DFT results

| Formula | Space group | System | Functional | Remark | Theoretical band gap [eV] |
|---|---|---|---|---|---|
| rhombohedral La6TcO12 | R-3, No. 148 | - | HSE06 | - | 1.61 |
| monoclinic TlUSe2Cl | P21/m, No. 11 | - | HSE06 | - | 2.34 |
| trigonal TiSnPtSe6 | P312, No. 149 | at 6 GPa | HSE06 | - | 0.00 |
| rhombohedral K4CeTb3S8 | R-3m, No. 166 | - | HSE06 | 4f levels left out | 2.81 |
| double perovskite calcium magnesium tungstate | - | - | GW (G0W0 from r2SCAN) | - | 5.49 |
| Zr4Pt4SiGe3 | Pm | - | r2SCAN+SOC | - | 0.00 |
| orthorhombic ordered In0.25Al0.75As | Pmm2, No. 25 | - | DD-RSH-CAM | - | 1.99 |
| tetragonal CrZr2NbN4 | I-4m2, No. 119 | no spin | LDA | - | 0.00 |
| FeSb2O6 | - | (100) film, about 9 Å thick | r2SCAN | - | 0.00 |
| orthorhombic La3RhO7 | Cmcm, No. 63 | - | HSE06 | doubtful | 0.97 |
| cubic AgInBi | F-43m, No. 216 | (110) face, 9.6 Å film | PBEsol | - | 0.00 |
| rhombohedral Na9ScMo6O24 | R-3, No. 148 | - | r2SCAN | - | 4.61 |
| tetragonal TiMoTe | I4/mmm, No. 139 | - | r2SCAN | - | 0.00 |
| monoclinic C4H6B12Cs2I12N2 | C2/m, No. 12 | - | HSE06 | - | 2.81 |
| tetragonal InSnP | I4mm, No. 107 | - | HSE06 | - | 0.00 |
| tetragonal Cs2TeCl4Br2 | I4/mmm, No. 139 | - | HSE06 | - | 3.08 |